First-principles data

Formula & Symmetry & Method & Remark & Result \\
\hline
D022 niobium trialuminide & - & r2SCAN & - & cell volume 125.7 Å³; number of formula units Z 2 \\
LaCuO3 & R-3c & r2SCAN & - & cell volume (hexagonal axes, Z = 6) 344.3 Å³ \\
FeCo4Pd3 & Pm, #6 & PBEsol & - & cell volume 98.54 Å³; number of atoms in the cell 8; volume per atom 12.32 Å³ \\
FeAu2Ni & P4/mmm & SevenNet-l3i5 (machine-learned potential) & doubtful: it relaxed to a cell whose proportions differ from the given one's by over 8% & cell volume 58.85 Å³; number of formula units Z 1 \\
Pt2Cd3 & P-3m1, #164 & r2SCAN & - & cell volume 99.06 Å³; number of atoms in the cell 5 \\
La2Ni4In3 & Cmce, #64 & r2SCAN & - & cell volume (36 atoms) 692.6 Å³ \\
C7H4Br2Se & P21/m, #11 & r2SCAN+D3(BJ) & - & cell volume 399.7 Å³; number of formula units Z 2 \\
NaSnF2I & P21/m, #11 & PBEsol & - & cell volume (10 atoms) 226.9 Å³ \\
Na2NpSbSe4 & P2/m, #10 & r2SCAN+rVV10 & - & cell volume 208.5 Å³; number of formula units Z 1 \\
Cu5Al & F-43m & r2SCAN & - & cell volume (Z = 4) 299.4 Å³ \\
ScGa2Al2N5 & R3m, #160 & PBEsol & - & cell volume (hexagonal axes, 30 atoms) 346.9 Å³; volume per atom 11.56 Å³ \\
Ho2Pd6Be & Fm-3m, #225 & r2SCAN & - & cell volume (36 atoms) 580.0 Å³ \\
Li2PtAs2 & P21/c, #14 & r2SCAN+rVV10 & - & cell volume 169.4 Å³; number of atoms in the cell 10 \\
Rb2CaZn2Se4 & C2/m & r2SCAN & - & cell volume (18 atoms) 507.2 Å³; volume per atom 28.18 Å³ \\
Ta2Cu3Ga & P2/m, #10 & HSE06 & - & cell volume 88.07 Å³; number of atoms in the cell 6 \\
Hf5GaAs3 & P63/mcm, #193 & r2SCAN & - & cell volume (18 atoms) 324.9 Å³ \\
Dy6FeSb2 & P-62m, #189 & r2SCAN+rVV10 & - & cell volume 238.7 Å³; number of formula units Z 1; volume per atom 26.52 Å³ \\
face-centered cubic yttrium & - & TPSS & - & cell volume (4 atoms) 127.4 Å³; volume per atom 31.84 Å³ \\
CaMgPt & Pnma, #62 & r2SCAN & - & cell volume 259.6 Å³; number of formula units Z 4 \\
CoRhGe2 & Pmn21, #31 & LDA & - & cell volume 108.5 Å³; number of formula units Z 2 \\
alpha′-Ag3In & Pm-3m & PBEsol & - & cell volume 70.92 Å³; number of formula units Z 1 \\
Sr2ZrTiO6 & Pmm2 & SevenNet-l3i5 (machine-learned potential) & - & cell volume 137.9 Å³; number of formula units Z 1; volume per atom 13.79 Å³ \\
KNa5S6 & Amm2, #38 & LDA & - & cell volume (Z = 2) 528.2 Å³; volume per atom 22.01 Å³ \\
CsRbSnI6 & F-43m, #216 & revPBE & - & cell volume (36 atoms) 1948 Å³ \\
delafossite PdCoO2 & R-3m & r2SCAN+SOC & - & cell volume (hexagonal axes, Z = 3) 122.8 Å³ \\
Ba3Al2Si2 & Immm, #71 & PET-MAD-S 1.6 (machine-learned potential) & - & cell volume (14 atoms) 440.2 Å³ \\
Ta4W6Al5 & Cmmm, #65 & PBE & - & cell volume (Z = 2) 482.1 Å³ \\
Mg3SbAs & Pnma & r2SCAN+rVV10 & - & cell volume (Z = 4) 524.6 Å³ \\
Sr5In4 & C2/m, #12 & r2SCAN & - & cell volume 675.0 Å³; number of formula units Z 2 \\
FeCo6Ni2 & Immm, #71 & EAM (force field) & - & cell volume (18 atoms) 200.3 Å³ \\
ScGaAl2N4 & Pm, #6 & r2SCAN & - & cell volume 92.83 Å³; number of formula units Z 1; volume per atom 11.60 Å³ \\
FeV2O7 & C2/c, #15 & r2SCAN+U & - & cell volume 618.4 Å³; number of formula units Z 4 \\